First-principles data

r2SCAN shifted to the HSE06 gap gives silver fluoride (space group P63/mcm, no. 193) a calculated absorption threshold measured from the band-gap energy of 0.43 eV, an optical absorption edge at 10 μm⁻¹ (direct transitions only) of 2.49 eV, an α_direct at λ = 589 nm of 1.0 per μm and a maximum theoretical PV efficiency for a 0.5-micrometer-thick absorber (direct absorption only) of 15.0 %.

HSE06 hybrid DFT gives OsCs2O2Cl4 (space group I4/mmm, no. 139) a calculated Eg of 3.1 eV.

r2SCAN meta-GGA predicts that Ti4SiC2 (space group Cmcm) has an elastic modulus c44 of 119 GPa, an elastic modulus c55 of 154 GPa and an elastic modulus c66 of 175 GPa.

r2SCAN meta-GGA predicts that Cu2AgPS4 (space group Pmn21, no. 31) has a largest squared electromechanical coupling factor for thickness-shear vibration of 1.3 %, a maximum effective transverse piezoelectric coefficient e31,f of 0.28 C/m² and a highest figure of merit for piezoelectric energy harvesting of 0.9 GPa.